Simulation summary

formula & symmetry & functional & remark & total spin moment [μB/formula unit] \\
\hline
C14 YOs$_{2}$ & - & r²SCAN+D3 & - & 0.00 \\
Ni$_{5}$Cu$_{2}$Be$_{5}$Zn$_{2}$ & P4/mmm, #123 & DFT-r2SCAN & - & 0.00 \\
indium orthovanadate & I$\bar{4}$, #82 & DFT-r2SCAN & - & 0.00 \\
Ti3MnFe2 & P4/mmm & PBEsol+SOC & doubtful & 0.36 \\
Sr$_{2}$CaRuO$_{6}$ & I4/m, #87 & DFT-HSE06 & other calculations of this phase find no net moment & 2.0 \\
La4CoSnBi & Cmcm & DFT-r2SCAN & - & 0.00 \\
orthorhombic bismuth triselenide & Pnma, #62 & r²SCAN+D4 & - & 0.00 \\
CsAg & Pm$\bar{3}$m, #221 & DFT-r2SCAN & - & 0.00 \\